DFT results

crystal & symmetry & case & method & remark & result \\
\hline
InRu$_{2}$Y$_{2}$ & Immm & (011) facet, outermost layer In, subsurface YRu & DFT-r2SCAN & - & work function 4.09 eV \\
NiMnTi2O6 & R3 & - & r2SCAN+U & - & electron mass (in the ab plane) 9.1 m_e; electron mass (along c) 42 m_e \\
CdCl2-type cobalt chloride & R-3m & - & B3LYP & it relaxed far from the starting structure; in its own antiferromagnetic order & magnetic moment 0.00 μB/atom \\
Ag$_{2}$GeO$_{3}$ (silver metagermanate) & P2$_{1}$2$_{1}$2$_{1}$ & (010) facet, outermost layer Ag, subsurface O and AgGe, from the bulk band edges & DFT-HSE06 & - & surface ionization energy 6.80 eV \\
Ni$_{8}$Bi$_{8}$O$_{23}$ & Pmn2$_{1}$ & - & DFT-r2SCAN & - & volume 12.6 Å³/atom \\
ZnCd$_{2}$MgTe$_{4}$ & I-4 & (001) facet, outermost layer Cd (out of MgCd), subsurface 2 Te, from the bulk band edges & DFT-HSE06 & - & surface electron affinity 3.48 eV \\
FeAl$_{2}$P$_{3}$O$_{12}$ & P-1 & - & r2SCAN+U & - & density 3.41 g/cm³; energy above competing phases 28 meV/atom \\
Li2HgSnTe4 & Pmn21 & (120) surface & r2SCAN+rVV10 & - & surface energy 0.27 J/m2 \\
SiSe (silicon monoselenide) & Cmc2$_{1}$ & holes & HSE06+SOC & - & highest power factor over relaxation time (300 K) 6.6 ×10¹⁰ W/(m K² s); highest power factor over relaxation time (600 K) 16 ×10¹⁰ W/(m K² s); highest power factor over relaxation time (900 K) 27 ×10¹⁰ W/(m K² s) \\
Co$_{4}$Mn$_{4}$Si$_{3}$Ge & Pm & - & DFT-r2SCAN & - & magnetic moment 1.33 μB/atom \\
Sn2SiS4 & P21/c & (010) surface, ending in S over S and S & r2SCAN+rVV10 & - & tensile surface stress averaged over directions 0.0 N/m \\
β-silicon nitride & P6$_{3}$/m & substitutional Ag impurity at the Si site (Ag$_\text{Si}$) & DFT-HSE06 & - & zero phonon line (hole capture at charge -3) 3.26 eV; relaxation energy (hole capture at charge -3) 0.76 eV; mean phonon energy (hole capture at charge -3) 84 meV; lower bound on the Huang Rhys factor (hole capture at charge -3) 9.0; classical barrier to nonradiative capture (hole capture at charge -3) 2.06 eV; emission peak if radiative (hole capture at charge -3) 2.50 eV \\
Co$_{4}$CrTi$_{3}$Si$_{4}$ & P-62m & - & PBEsol+DMFT at 600 K with a fixed double counting & - & magnetic ions' share of the states at the poorer edge of the gap by DMFT, taken as 0 if there is no gap or a wide band sets it 0.00 % \\
Cs2CaEuBi2 & P-4m2 & at 300 K & r2SCAN+rVV10 & - & cubic forces at classical thermal displacements percent of harmonic 22; four phonon percent of heat carrying phonons scattering 15; tunnelling percent of conductivity 3 \\
IrCr$_{2}$B$_{2}$ & Immm & - & DFT-r2SCAN & - & electrons per atom (filled shells, Cr 3d) 4.9; band centre from the Fermi level (filled shells, Cr 3d) -2.44 eV; electrons per atom (filled shells, Ir 5d) 7.8; band centre from the Fermi level (filled shells, Ir 5d) -4.12 eV; electrons per atom (filled shells, B 2p) 2.7; band centre from the Fermi level (filled shells, B 2p) -4.78 eV \\
orthorhombic ScAlN$_{2}$(010) on a cubic Ir(100) substrate & - & - & r2SCAN+rVV10 & this method missed its lab check & static permittivity of the film along the normal 9.86 \\
AlGa$_{2}$Sb$_{3}$ & I-4m2 & - & r2SCAN+rVV10 & - & electrons per atom (filled shells, Sb 5p) 3.4; band centre from the valence band top (filled shells, Sb 5p) -2.87 eV \\
amorphous SiO$_{2}$/ReZr interface & - & - & r2SCAN with HSE06 band edges & a learned potential made the glass; doubtful & hole barrier 5.58 eV \\
CoSn2 on 3C-SiC(110) & - & - & r2SCAN with HSE06 band edges & this method failed its lab check & electron barrier 0.62 eV; hole barrier 1.60 eV \\
SmNdK$_{2}$S$_{4}$ & P2/m & - & r2SCAN+rVV10 & 4f levels left out & energy above hull 1 meV/atom; density 3.85 g/cm³ \\
SrS3 & Aea2 & N on S's site, site 8b at 0.14 0.17 0.64 & r2SCAN+rVV10 with HSE06 band edges & further charges may be stable & transition level above valence band (0/-1) 1.04 eV; transition level below conduction band (0/-1) 0.99 eV \\
Ir2Al8Ge & C2/m & - & DFT-r2SCAN & - & states at the Fermi level 0.24 per eV per atom \\
Sn$_{2}$ZnTm & P4/nmm & - & DFT-r2SCAN & - & field gradient Vzz (Zn) -1.58 ×10²¹ V/m²; field gradient's asymmetry (Zn) 0.00; quadrupole coupling size (Zn) 4.65 MHz; highest NQR line (Zn) 1.40 MHz \\
orthorhombic silver niobate & Pbcm & - & r2SCAN+rVV10 & - & formation energy -2.12 eV/atom \\